MnTa2Se5 in Cmcm by r2SCAN -> mean Mn spin magnetic moment including the spin polarization it induces 3.16 μB
Cu1 Ta2 W2 in I4/mmm by PBEsol -> lowest zone-center optical phonon frequency (negative if imaginary) 101.0 cm⁻¹
Fe1 Nb3 S6 in P6_322 by r2SCAN -> magnetic moment 0.00 μB/atom
Rb2ZnBr4 in P21/c, (001) surface, ending in Br over Rb, from the bulk band edges by r2SCAN+rVV10 -> surface IP 6.38 eV
Ga1 Rh4 Sb1 in Cmcm by r2SCAN -> imaginary part of the interband dielectric function at 3 eV 13, imaginary part of the interband dielectric function at 5 eV 8.0
Fe2 Ni3 Pd3 in Pmmm, under biaxial strain of -3% in the (001) plane by EAM (force field) -> E(ε) − E(0) 11.26 meV/atom, half-trace of the in-plane stress tensor (compression negative) -5.162 GPa
hafnium germanate in I4_1/amd by MACE-MPA-0+D3(BJ) (machine-learned potential) -> stiffness matrix element C44 77.38 GPa, Poisson's ratio from the Hill-averaged bulk and shear moduli 0.332, aggregate compressional wave velocity V_P 6.506 km s⁻¹, v_t (polycrystal) 3.265 km s⁻¹, Debye characteristic temperature from elastic data 480.3 K
At1 H4 Rb5 in C2/m by r2SCAN+rVV10 -> energy above the convex hull 47 meV/atom, crystallographic density D_x 3.28 g/cc, E_form (SOC) -0.457 eV atom⁻¹